MgBi₂ (I4/mmm) by r²SCAN+rVV10 => distance to the convex hull 142 meV per atom, cohesion energy 2.33 eV atom⁻¹, density of states at the Fermi level 0.42 per eV per atom, Sommerfeld parameter γ from the bare DOS at EF 2.97 mJ/(mol K²), volumetric mass density 8.56 g cm⁻³, formation energy per atom including spin-orbit coupling -0.024 eV atom⁻¹
Nb₄Se₃S₅ (Cm) by PBEsol+DMFT => Sommerfeld coefficient γ 17.53 mJ/(mol K²)
CuSO4 (P21/m) by r²SCAN+rVV10 => Cv (T = 50 K) 22.8 J/(mol K), Cv (T = 100 K) 46.8 J/(mol K), Cv (T = 200 K) 78.0 J/(mol K), Cv (T = 298 K) 99.0 J/(mol K), Cv (T = 600 K) 129.6 J/(mol K), Cv (T = 1000 K) 141.0 J/(mol K) [experiment: CuSO4 (Pnma): heat capacity 24.09 cal/(mol K) (273 to 293 K)]
Pt₇Ni (I4/mmm) by PBEsol+DMFT (remark: not the ground state) => Sommerfeld coefficient γ 31.848 mJ/(mol K²)
Rb₂Li₁₄Pb₃O₁₄ (Immm) by r²SCAN => Cv (T = 50 K) 89 J/(mol K), Cv (T = 100 K) 228 J/(mol K), Cv (T = 200 K) 485 J/(mol K), Cv (T = 298 K) 627 J/(mol K), Cv (T = 600 K) 766 J/(mol K), Cv (T = 1000 K) 802 J/(mol K)
MgPdGa5 (P4/mmm) by r²SCAN => distance to the convex hull 69 meV per atom, cohesion energy 3.06 eV atom⁻¹, density of states at the Fermi level 0.31 per eV per atom, Sommerfeld parameter γ from the bare DOS at EF 5.18 mJ/(mol K²), volumetric mass density 6.48 g cm⁻³
Y₂AgIn₈ (P4/mmm) by r²SCAN => distance to the convex hull 24 meV per atom, cohesion energy 3.13 eV atom⁻¹, density of states at the Fermi level 0.37 per eV per atom, Sommerfeld parameter γ from the bare DOS at EF 9.5 mJ/(mol K²), volumetric mass density 7.40 g cm⁻³
Ba₃CaIr₂O₉ (P-3m1) by r²SCAN => Cv (T = 50 K) 70 J/(mol K), Cv (T = 100 K) 156 J/(mol K), Cv (T = 200 K) 258 J/(mol K), Cv (T = 298 K) 308 J/(mol K), Cv (T = 600 K) 354 J/(mol K), Cv (T = 1000 K) 366 J/(mol K)